Formula	Space group	Theory	Unit cell volume (80 atoms) [Å³]
Bi2O3	Fd-3m	r2SCAN+D3(BJ)	1399